Simulation summary

crystal & space group & system & experiment & method & remark & result \\
\hline
Tl3InU2Se6 & C2/m & - & - & r2SCAN+rVV10 & - & sizes of spin moments (with spin-orbit coupling, U) 2.28 μB \\
Li2HgBr4 & Aem2 & - & - & r2SCAN+SOC & - & formation energy -1.3 eV per atom \\
YPt2Cu3 & P6/mmm & - & - & DFT (r2SCAN) & - & mean Bader basin volume (Y) 14.9 Å³; mean Bader basin volume (Pt) 19.9 Å³; mean Bader basin volume (Cu) 13.6 Å³ \\
Ag2Al2TeS3 & C2 & F on S's site, site 4c at 0.25 0.29 0.7 & - & r2SCAN with HSE06 band edges & - & transition level above valence band (+1/-1) 1.94 eV; transition level below conduction band (+1/-1) 0.66 eV \\
PbCd5Te6 & R3 & - & - & mBJ & - & hole mass (harmonic mean over directions) 0.902 m_e \\
Cd3S2Te & Imm2 & (100) facet, film 8.5 angstroms in thickness & - & r2SCAN+SOC & doubtful: it includes the strain energy of another functional's geometry & surface energy 0.3 J/m² \\
PrMgPt & P-62m & (11-20) facet, half a layer of Mg termination above 2 Mg & - & DFT (r2SCAN) & - & work function 3.3 eV \\
Ir2NiO6 & P42/mnm & - & - & PBEsol+DMFT & - & largest lasting moment of a d shell in the paramagnet 1.108 μB; largest instantaneous moment of a d shell 1.536 μB; mass enhancement of the quasiparticles 2.144 \\
Cu2Ga2TeS3 & C2 & T/K = 300 & - & DFT (r2SCAN) & - & median free path (heat carriers) 190 nm; median speed (heat carriers) 2.6 km/s; median lifetime (heat carriers) 65 ps \\
Ba3SrRe2N6 & P-3m1 & - & - & DFT (r2SCAN) & - & energy above hull 0.0 meV/atom; cohesive energy 5.26 eV/atom; density 6.09 g/cm³; formation energy with spin-orbit coupling -0.936 eV/atom \\
Lu3Os & Pnma & 189Os Mössbauer spectrum & - & DFT (r2SCAN) & - & isomer shift against a source of ¹⁸⁹Ir (Os) -2.30 mm/s \\
Sb6O13 & Imm2 & - & - & DFT (r2SCAN) & - & density 5.69 g/cm³ \\
CsW(PO4)2 & C2/m & - & - & hybrid DFT (HSE06) & - & sizes of the largest moments within atomic spheres (W) 0.45 μB \\
TiV2MoO6 & R3 & - & - & r2SCAN+U & - & quadrupole coupling size (Mo) 0.355 MHz; highest NQR line (Mo) 0.107 MHz \\
Mg3Hf2TiN6 & - & (100) film, slab thickness of about 13 Å, indexed in the ordered cell, Mg atoms nearest the surface replaced with Zn & - & MS0 & - & theoretical smallest direct gap 1.503 eV \\
ordered Cd0.75Zn0.25F2 & Pm-3m & - & - & r2SCAN shifted to the HSE06 gap & - & onset of direct absorption at 10 per μm 6.51 eV; direct absorption at 589 nm 0.00 per μm; efficiency of an ideal solar cell 0.5 μm thick by direct absorption 0.0 % \\
PbTi3O7 & P21/m & - & density 5790 kg/m³ (monoclinic) & r2SCANh & - & theoretical least direct gap 3.53 eV; theoretical band gap with spin-orbit coupling 3.18 eV; density 5.79 g/cm³; energy above competing phases -8 meV/atom \\
VMo8 & I4/mmm & - & - & DFT (r2SCAN) & metallic, and in good metals electrons carry most of the heat & bulk over shear modulus 2.18; longitudinal sound speed 6.59 km/s; transverse sound speed 3.51 km/s; mean sound speed 3.93 km/s; Debye temperature 470 K; minimum lattice thermal conductivity 1.2 W/(m K) \\
TaPd2 & Immm & - & - & DFT (r2SCAN) & metallic, and in good metals electrons carry most of the heat & electronic thermal conductivity by Wiedemann Franz at 300 K 47 W/(m K); bulk over shear modulus 2.88; longitudinal sound speed 4.84 km/s; transverse sound speed 2.36 km/s; mean sound speed 2.65 km/s; Debye temperature 316 K; minimum lattice thermal conductivity 0.85 W/(m K) \\
C16H10CoN12 & C2/m & - & - & r2SCAN+rVV10 & - & electron density of states mass 17 m_e; effective density of conduction states at 300 K 1.7e+21 per cm³; distance to the next conduction band of its spin 0.99 eV; hole density of states mass 15 m_e; effective density of valence states at 300 K 1.4e+21 per cm³; distance to the next valence band of its spin 0.06 eV \\
EuPd3B & Pm-3m & - & - & DFT (r2SCAN) & - & log moment slope with log volume 0.01; hydrostatic bulk modulus 130 GPa \\
Sc3Hf3MnSb2 & P-62m & - & - & DFT (r2SCAN) & - & mean Bader basin volume (Sc) 12.9 Å³; mean Bader basin volume (Hf) 20.7 Å³; mean Bader basin volume (Mn) 25.8 Å³; mean Bader basin volume (Sb) 35.8 Å³ \\
Ca4PdPt & P4/mmm & - & - & DFT (r2SCAN) & - & states at the Fermi level per eV per atom of its element (Ca 3d) 0.21; states at the Fermi level per eV per atom of its element (Pd 4d) 0.033; states at the Fermi level per eV per atom of its element (Pt 5d) 0.039 \\
C13H10BrN3O2 & P-1 & - & - & r2SCAN+rVV10 & - & electron mass (at 7° from the normal to the bc plane) 3.5 m_e; electron mass (at 8° from b) 7.7 m_e \\
CaHPO4·2H2O & Cc & - & - & r2SCAN+rVV10 & - & rms displacement along one axis at 298 K (Ca) 0.094 Å; rms displacement along one axis at 298 K (H) 0.171 Å; rms displacement along one axis at 298 K (P) 0.086 Å; rms displacement along one axis at 298 K (O) 0.119 Å \\
SrMg2Rh & Cmcm & - & - & DFT (r2SCAN) & - & states at the Fermi level per eV per atom of its element (Sr 4d) 0.57; states at the Fermi level per eV per atom of its element (Rh 4d) 0.40 \\
rock-salt ScN & Fm-3m & - & formation enthalpy -285 kJ/mol (298 K) & HSEsol & - & formation energy -2.2 eV per atom \\
Rb2IrBr2Cl4 & I4/mmm & - & - & r2SCAN+rVV10 & - & electrons per atom (filled shells, Cl 3p) 5.5; band centre from the Fermi level (filled shells, Cl 3p) -2.56 eV \\
K2NaIrCl6 & I4/m & - & - & r2SCAN+rVV10 & - & distance to the next valence band 0.00 eV \\
AgAlSnS4 & Imma & - & - & r2SCAN+SOC & - & valence spin splitting 0.00 meV; valence spin splitting coefficient α 0.00 eV Å; conduction spin splitting 0.00 meV; conduction spin splitting coefficient α 0.00 eV Å \\
ZrGeTe3Se & Cmc21 & - & - & HSE06+SOC & - & undoped carriers of each sign (600 K) 1.6e+16 per cm³; undoped carriers of each sign (900 K) 5.3e+17 per cm³ \\
AgTeO2(NO3) & Pbcn & - & - & DFT (r2SCAN) & - & mean Bader basin volume (Ag) 18.4 Å³; mean Bader basin volume (N) 5.1 Å³; mean Bader basin volume (Te) 16.7 Å³; mean Bader basin volume (O) 12.9 Å³ \\